Calculations on Sr2Hf2ZrO8 [C2/m] with DFT-HSE06 yield a cell volume of 396.1 Å³ and a number of formula units Z of 2.
With DFT-HSE06, we obtain for BaSr3Rh4Co4Sn8 [I4mm] a unit-cell volume of 845.8 Å³ and a number of atoms in the cell of 40.
Calculations on tetragonal Hf2(BO4)(AsO4) [I-4, No. 82] with DFT-r2SCAN yield a volume of the unit cell of 226.8 Å³, a number of formula units Z of 2 and a volume per atom of 9.450 Å³.
With r²SCAN+rVV10, we obtain for trigonal LiLa3Y3Al3Te2Se12 [P3, No. 143] a unit cell volume of 616.6 Å³ and a number of formula units Z of 1.
With SevenNet-0 (machine-learned potential), we obtain for RhIn2 [I4/mcm] a unit cell volume (Z = 4) of 249.5 Å³ and a volume per atom of 20.79 Å³.
With DFT-PBE, we obtain for CaTiB4 [P6/mmm] a cell volume V (Z = 1) of 61.26 Å³.
With DFT-r2SCAN, we obtain for orthorhombic TiRu2IrAl2 [Cmmm, No. 65] a cell volume V (12 atoms) of 164.5 Å³ and a volume per atom of 13.71 Å³.
With DFT-r2SCAN, we obtain for jarandolite (CaB3O4(OH)3) a unit cell volume (56 atoms) of 485.0 Å³.
With DFT-r2SCAN, we obtain for ZnGaAsS [Pmm2] a cell volume of 423.4 Å³ and a number of formula units Z of 5.
Calculations on trigonal NiPTe [P3m1, No. 156] with BEEF-vdW yield a volume of the conventional unit cell (Z = 1) of 57.83 Å³.
With PBE0, we obtain for 1T-ZrS2 [P-3m1] a cell volume V of 77.46 Å³, a number of atoms in the cell of 3 and a volume per atom of 25.82 Å³.
With DFT-PBEsol, we obtain for trigonal SrZn2Sb2 [P-3m1, No. 164] a cell volume V (5 atoms) of 131.9 Å³.
With DFT-r2SCAN, we obtain for trigonal ordered Cd0.875Zn0.125Te [P3m1, No. 156] a unit cell volume of 551.0 Å³, a number of atoms in the cell of 16 and a volume per atom of 34.44 Å³.
Calculations on hcp Ru [P63/mmc] with DFT-r2SCAN yield a volume of the unit cell of 27.09 Å³ and a number of atoms in the cell of 2.
Calculations on orthorhombic YScAg3 [Cmcm, No. 63] with DFT-r2SCAN yield a unit cell volume of 415.8 Å³, a number of atoms in the cell of 20 and a volume per atom of 20.79 Å³.
Calculations on hexagonal TaAu2 [P63/mmc, No. 194] with DFT-r2SCAN yield a unit cell volume of 105.3 Å³, a number of atoms in the cell of 6 and a volume per atom of 17.55 Å³.